DFT results

[optB88-vdW] Ba₂HFBr₂ in P4̄m2: unit cell volume (6 atoms) = 152.5 Å³
[PET-OMat-S+D3(BJ) (machine-learned potential)] VSnS4 in P3m1: cell volume (Z = 1) = 119.7 Å³, volume per atom = 19.95 Å³
[GFN1-xTB (tight binding)] AlGa₄P₃As₂ in F222: unit cell volume = 906.5 Å³, number of formula units Z = 4, volume per atom = 22.66 Å³
[DFT-r2SCAN] Ir₄Mg₈B in Fd3̄m: cell volume = 1797 Å³, number of atoms in the cell = 104, volume per atom = 17.28 Å³
[MS-B86bl] SnTiZr in P6̄2m: cell volume (Z = 3) = 187.6 Å³, volume per atom = 20.85 Å³
[DFT-r2SCAN] cobalt monoboride (CoB) in P6̄m2: cell volume V = 16.37 Å³, number of formula units Z = 1
[DFT-PBEsol] Zn₂Ca₂S₃Se in Pm: volume of the unit cell (8 atoms) = 191.0 Å³
[rMS-RPBEl] BaPdZnAl in R3m: volume of the conventional unit cell (hexagonal axes) = 302.4 Å³, number of formula units Z = 3, volume per atom = 25.20 Å³
[DFT-r2SCAN] Pd₂RbCs₃Se₄ in C2: unit cell volume = 639.5 Å³, number of formula units Z = 2
[BEEF-vdW] chalcopyrite cadmium tin diarsenide: unit-cell volume (Z = 4) = 483.0 Å³
[r2SCAN+D4] CdLiBr₃ in P3m1: unit-cell volume = 140.2 Å³, number of formula units Z = 1
[PBEsol+D3] wurtzite boron monoarsenide in P6₃mc: cell volume V (4 atoms) = 53.74 Å³, volume per atom = 13.43 Å³
[r2SCAN+rVV10] ZnCuRhLa in P2/m: conventional cell volume (Z = 2) = 143.7 Å³
[DFT (LDA)] Zn₇V in Fm3̄m: unit-cell volume (Z = 4) = 411.8 Å³, volume per atom = 12.87 Å³
[DFT-PBEsol] L10 FeNi in P4/mmm: unit-cell volume (Z = 1) = 21.71 Å³
[r2SCAN-L] In₃Ge in I4/mmm: unit cell volume (Z = 2) = 201.3 Å³, volume per atom = 25.16 Å³